Simulation summary

Compound & Symmetry & System & Theory & Shear sound speed (polycrystalline) [km/s] & θ$_{D}$^el [K] \\
\hline
HfTiSi$_{2}$O$_{8}$ & I$\bar{4}$m2, #119 & - & PBEsol & 4.451 & 681.5 \\
Ti4CoNi7 & P2/m & - & PBEsol & 3.726 & 539.6 \\
intermetallic MnIn & P4/mmm, #123 & - & HSE06 & 1.956 & 238.9 \\
Li2TlInI4 & P2/m & - & PBEsol & 1.292 & 134.7 \\
La$_{4}$Pt$_{2}$Pd$_{2}$As$_{3}$P & Cm, #8 & Cm ordering & SevenNet-l3i5 (machine-learned potential) & 1.903 & 225.9 \\
beryllium cadmium zinc sulfide BeCdZnS$_{3}$ & Cm, #8 & - & PBEsol & 2.851 & 356.5 \\
MgHgZn$_{2}$Te$_{2}$Se$_{2}$ & P1, #1 & - & r²SCAN & 1.872 & 205.2 \\
vanadium manganese copper silicide V$_{10}$MnCuSi$_{4}$ & I$\bar{4}$2m, #121 & - & PET-OMat-S (machine-learned potential) & 3.734 & 531.1 \\